| formula | symmetry | theory | states at the Fermi level per eV per atom of its element (Zr 4d) | states at the Fermi level per eV per atom of its element (Bi 6s) | states at the Fermi level per eV per atom of its element (Bi 6p) |
|---|---|---|---|---|---|
| MgZr6Bi2 | P-62m | r2SCAN | 0.82 | 0.003 | 0.063 |